DFT results

* SrTiO₃ (strontium titanium oxide) (R3c, No. 161): r2SCAN+D3(BJ) lowest optical phonon at the zone centre (negative if imaginary) 22.98 cm⁻¹, mean electronic relative permittivity 5.541, long-wavelength refractive index (mean over directions) 2.354, birefringence (extraordinary less ordinary index) -0.020; vs experiment: SrTiO3 (Pm-3m): electronic permittivity 6.1 (from refractive index squared); SrTiO3 (cubic perovskite, Pm-3m): refractive index 2.38 (at 633 nm, 298 K); SrTiO3 (phase not stated): size of the birefringence 0.001 (single crystal, 99% 18O-substituted, ferroelectric, approximate low-temperature maximum, zero field, rotating analyzer)
* Al₂SnSe (aluminum tin selenide) (I4̄2d, No. 122): r²SCAN lowest optical phonon at the zone centre (negative if imaginary) 71.40 cm⁻¹, mean lattice thermal conductivity at 300 K 12.32 W/(m K), lattice thermal conductivity across the c axis at 300 K 12.75 W/(m K), lattice thermal conductivity along the c axis at 300 K 11.47 W/(m K), mean lattice thermal conductivity at 300 K with a single isotope of each element 12.84 W/(m K)
* intermetallic Nb₂FePtSn₂ (I4̄2d, No. 122): r²SCAN lowest optical phonon at the zone centre (negative if imaginary) 96.92 cm⁻¹
* LaMoN₃ (lanthanum molybdenum nitride) (Pmc2₁, No. 26): GGA-PBEsol lowest optical phonon at the zone centre (negative if imaginary) -147.3 cm⁻¹
* In₅AlAs₃Bi₃ (P3m1, No. 156): PET-OMat-S+D3(BJ) (machine-learned potential) lowest optical phonon at the zone centre (negative if imaginary) 18.95 cm⁻¹
* CaO₃ (calcium oxide) (Aea2, No. 41): SevenNet-0+D3(BJ) (machine-learned potential) lowest optical phonon at the zone centre (negative if imaginary) 117.9 cm⁻¹
* intermetallic Mo₃Rh₂Pt (P6̄m2, No. 187): r²SCAN lowest optical phonon at the zone centre (negative if imaginary) 68.56 cm⁻¹
* In2Ga2AlN5 (Imm2): r²SCAN lowest optical phonon at the zone centre (negative if imaginary) 93.16 cm⁻¹, mean lattice thermal conductivity at 300 K 46.76 W/(m K), mean lattice thermal conductivity at 300 K with a single isotope of each element 48.05 W/(m K)
* H₃SBr (R3m, No. 160), uniaxial [11̄00] strain of +3%, laterally clamped: PBEsol+D4 lowest optical phonon at the zone centre (negative if imaginary) 94.76 cm⁻¹
* BeZn₂O₃ (beryllium zinc oxide) (Imm2, No. 44): r²SCAN lowest optical phonon at the zone centre (negative if imaginary) 119.8 cm⁻¹, mean lattice thermal conductivity at 300 K 22.96 W/(m K), mean lattice thermal conductivity at 300 K with a single isotope of each element 25.12 W/(m K)
* Cd₂Mn₂SeTe₃ (P3m1, No. 156): PET-OMat-S (machine-learned potential) (remark: not the ground state) lowest optical phonon at the zone centre (negative if imaginary) 23.65 cm⁻¹
* CsCl-type AuMg, (001)-plane biaxial strain: +2.25%: AM05+SOC lowest optical phonon at the zone centre (negative if imaginary) 201.3 cm⁻¹
* InAl₂PAs₂ (I4̄m2, No. 119), under 3 GPa pressure: r²SCAN lowest optical phonon at the zone centre (negative if imaginary) 66.03 cm⁻¹, mean lattice thermal conductivity at 300 K 22.01 W/(m K), lattice thermal conductivity across the c axis at 300 K 25.69 W/(m K), mean lattice thermal conductivity at 300 K with a single isotope of each element 22.05 W/(m K)
* La3Bi6SbAs2 (C2/m): PET-OMat-S (machine-learned potential) (remark: doubtful: it relaxed to a cell whose proportions differ from the given one's by over 8%) lowest optical phonon at the zone centre (negative if imaginary) 17.40 cm⁻¹
* Ca₄P₂ClI (R3̄m, No. 166): r2SCAN+D3(BJ)-ATM lowest optical phonon at the zone centre (negative if imaginary) 56.33 cm⁻¹, mean electronic relative permittivity 5.226, long-wavelength refractive index (mean over directions) 2.286, birefringence (extraordinary less ordinary index) -0.144
* NaLiO₂ (sodium lithium oxide) (P6̄m2, No. 187): BEEF-vdW lowest optical phonon at the zone centre (negative if imaginary) -174.7 cm⁻¹